Formula  Symmetry  Method  Harmonic mean of the directional hole effective masses [m₀]
Ba4HfSn3O12  R-3m  r2SCAN  1.739
Cs2HfI3Cl3  Fmm2, No. 42  LDA  0.766
Ba4N2FI  R-3m  r2SCAN+SOC  2.455
Mg6SSeTe4  P3m1, No. 156  mBEEF  0.659